{"formula": "HfTi2NiPd3As4", "sg": "#6", "xc": "r²SCAN", "magnitude of the Ni quadrupole coupling constant [MHz]": 12.5, "position of the highest-frequency peak in the nickel NQR spectrum [MHz]": 6.24}
{"formula": "VCr2Ge", "sg": "#131", "xc": "r²SCAN", "magnitude of the Cr quadrupole coupling constant [MHz]": 5.68, "position of the highest-frequency peak in the chromium NQR spectrum [MHz]": 3.17, "V_zz at the Ge nucleus [×10²¹ V/m²]": -2.79, "(V_xx − V_yy)/V_zz at the Ge site": 0.56, "magnitude of the Ge quadrupole coupling constant [MHz]": 13.2, "position of the highest-frequency peak in the germanium NQR spectrum [MHz]": 2.15}
{"formula": "BaLa2ZnO5", "sg": "#140", "xc": "r²SCAN", "magnitude of the La quadrupole coupling constant [MHz]": 36.8, "position of the highest-frequency peak in the lanthanum NQR spectrum [MHz]": 7.84, "V_zz at the Zn nucleus [×10²¹ V/m²]": -5.38, "(V_xx − V_yy)/V_zz at the Zn site": 0.00, "magnitude of the Zn quadrupole coupling constant [MHz]": 15.9, "position of the highest-frequency peak in the zinc NQR spectrum [MHz]": 4.76}
{"formula": "Cs2CaMgSb2", "sg": "#115", "xc": "r2SCAN+rVV10", "magnitude of the Ca quadrupole coupling constant [MHz]": 0.945, "position of the highest-frequency peak in the calcium NQR spectrum [MHz]": 0.203, "V_zz at the Mg nucleus [×10²¹ V/m²]": 0.77, "(V_xx − V_yy)/V_zz at the Mg site": 0.00, "magnitude of the Mg quadrupole coupling constant [MHz]": 3.72, "position of the highest-frequency peak in the magnesium NQR spectrum [MHz]": 1.12}
{"formula": "Zn4B2S6O25", "sg": "#147", "xc": "r²SCAN", "magnitude of the S quadrupole coupling constant [MHz]": 3.84, "position of the highest-frequency peak in the sulfur NQR spectrum [MHz]": 2.00}
{"formula": "CrRh5As", "sg": "#123", "xc": "r²SCAN", "magnitude of the As quadrupole coupling constant [MHz]": 24.9, "position of the highest-frequency peak in the arsenic NQR spectrum [MHz]": 12.4}
{"formula": "Fr2SeBr4", "sg": "I4/mmm", "xc": "r2SCAN+rVV10", "magnitude of the Br quadrupole coupling constant [MHz]": 293, "position of the highest-frequency peak in the bromine NQR spectrum [MHz]": 147}
{"formula": "Cs3RbRe2O8", "sg": "#12", "xc": "r²SCAN", "magnitude of the Re quadrupole coupling constant [MHz]": 372, "position of the highest-frequency peak in the rhenium NQR spectrum [MHz]": 102}
{"formula": "NbVCP", "sg": "#187", "xc": "r²SCAN", "magnitude of the V quadrupole coupling constant [MHz]": 0.100, "position of the highest-frequency peak in the vanadium NQR spectrum [MHz]": 0.022, "V_zz at the C nucleus [×10²¹ V/m²]": 0.46, "(V_xx − V_yy)/V_zz at the C site": 0.00}
{"formula": "BiAlRhO6", "sg": "#163", "xc": "r²SCAN", "magnitude of the O quadrupole coupling constant [MHz]": 6.08, "position of the highest-frequency peak in the oxygen NQR spectrum [MHz]": 1.64}
{"formula": "Ta2Ru3In", "sg": "#123", "xc": "r²SCAN", "magnitude of the In quadrupole coupling constant [MHz]": 71.6, "position of the highest-frequency peak in the indium NQR spectrum [MHz]": 11.9}
{"formula": "Li2Cu2NpSe4", "sg": "#12", "xc": "r²SCAN", "magnitude of the Cu quadrupole coupling constant [MHz]": 4.85, "position of the highest-frequency peak in the copper NQR spectrum [MHz]": 2.80}
{"formula": "Mn2Ga2Sn", "sg": "#12", "xc": "r²SCAN", "magnitude of the Ga quadrupole coupling constant [MHz]": 40.9, "position of the highest-frequency peak in the gallium NQR spectrum [MHz]": 20.5, "V_zz at the Sn nucleus [×10²¹ V/m²]": 21.8, "(V_xx − V_yy)/V_zz at the Sn site": 0.19}
{"formula": "BaLa2F8", "sg": "C2/m", "xc": "r²SCAN", "magnitude of the La quadrupole coupling constant [MHz]": 47.4, "position of the highest-frequency peak in the lanthanum NQR spectrum [MHz]": 10.1}
{"formula": "Ti2Pd2In", "sg": "#136", "xc": "r²SCAN", "magnitude of the In quadrupole coupling constant [MHz]": 197, "position of the highest-frequency peak in the indium NQR spectrum [MHz]": 32.8}
{"formula": "Sc3Ni2IrSn3", "sg": "#189", "xc": "r²SCAN", "magnitude of the Ni quadrupole coupling constant [MHz]": 20.8, "position of the highest-frequency peak in the nickel NQR spectrum [MHz]": 10.4, "V_zz at the Sn nucleus [×10²¹ V/m²]": 10.7, "(V_xx − V_yy)/V_zz at the Sn site": 0.48}